First-principles data

At the r²SCAN+rVV10 level, CdMg2Se3 (Cc) shows a cell volume (24 atoms) of 642.5 Å³.
According to PBEsol, ClHg (I41/amd) (remark: doubtful) has a cell volume of 398.8 Å³ and a number of atoms in the cell of 16.
At the HSE06 level, VSiGe (P3212) shows a cell volume (9 atoms) of 119.3 Å³.
According to r2SCAN, cubic perovskite BaO3Zr has a cell volume of 74.80 Å³, a number of formula units Z of 1 and a volume per atom of 14.96 Å³.
At the r²SCAN+D3(BJ) level, Ta2Te3 (C2/m) shows a cell volume of 525.4 Å³, a number of formula units Z of 4 and a volume per atom of 26.27 Å³.
At the r2SCAN level, N6NbSi2Ta (P21) shows a cell volume of 233.2 Å³ and a number of formula units Z of 2.
At the SevenNet-0 (machine-learned potential) level, BaC2 (C2/c) (remark: doubtful: it relaxed to a cell whose proportions differ from the given one's by over 8%) shows a cell volume (Z = 4) of 282.7 Å³.
According to HSE06, monoclinic Cu2S3Si has a cell volume (24 atoms) of 427.9 Å³.
At the r²SCAN+rVV10 level, O5P2 (R-3m) shows a cell volume (hexagonal axes, 21 atoms) of 232.3 Å³.
According to HISS, Nb3Ru (Fm-3m) has a cell volume (16 atoms) of 261.1 Å³ and a volume per atom of 16.32 Å³.
At the rev-vdW-DF2 level, AlAs2B3N2 (P-6m2) shows a cell volume (8 atoms) of 119.7 Å³.
At the r2SCAN level, AlCo3Si5 (C2/c) shows a cell volume of 463.0 Å³ and a number of atoms in the cell of 36.